SevenNet-l3i5 (machine-learned potential) gives Y2CuO4 (I4/mmm) a volume of the unit cell of 177.5 Å³ and a number of formula units Z of 2.
AM05 predicts that rhombohedral WAu₄ intermetallic (R3̄m) has a volume of the unit cell (hexagonal axes, Z = 3) of 248.1 Å³.
HSE06 hybrid DFT gives TaIr3 (P63/mmc) a volume of the unit cell (8 atoms) of 117.1 Å³ and a volume per atom of 14.64 Å³.
PET-MAD-S 1.6 (machine-learned potential) predicts that monoclinic CN₄Na₄Si (C2/m) has a volume of the unit cell of 290.6 Å³ and a number of formula units Z of 2.
r2SCAN meta-GGA predicts that rhombohedral Y₃GaAlSb₅ (yttrium gallium aluminum antimonide) (R3m) has a volume of the unit cell (hexagonal axes) of 1093 Å³ and a number of atoms in the cell of 30.
DFT (PBEsol) predicts that orthorhombic Hf₂VNiSi₄ (hafnium vanadium nickel silicide) (Pmm2) has a volume of the unit cell (Z = 1) of 116.2 Å³.
r²SCAN+rVV10 predicts that rhombohedral C₃Ge₂Si₄Zr (R3m) has a volume of the unit cell (hexagonal axes, Z = 3) of 423.0 Å³.
rev-vdW-DF2 gives monoclinic As₃P₅Te₆ (Pm) a volume of the unit cell of 338.3 Å³ and a number of atoms in the cell of 14.